Calculated properties

LaTlS₂ (No. 74) was studied in MACE-MPA-0 (machine-learned potential), where its conventional cell volume (32 atoms) equals 906.4 Å³ and its volume per atom equals 28.32 Å³.